K2Na6Ni3Ga4 (space group P-3m1) by r2SCAN+rVV10 → solar absorption efficiency of a flat surface 26 %, localised surface plasmon Q factor (−ε1/ε2) for 555 nm light 1.55, reflectance at 555 nm 65 %, daylight transmittance at a film thickness of 10 nm 69 %, difference in reflectivity between polarization directions at a wavelength of 555 nm 0 points, intermediate principal plasma energy normalized to the largest 1
Li₅Sn (space group P6/mmm) by DFT-r2SCAN → solar absorption efficiency of a flat surface 50 %, localised surface plasmon Q factor (−ε1/ε2) for 555 nm light 0.00, reflectance at 555 nm 27 %, daylight transmittance at a film thickness of 10 nm 46 %, difference in reflectivity between polarization directions at a wavelength of 555 nm 37 points, intermediate principal plasma energy normalized to the largest 0.97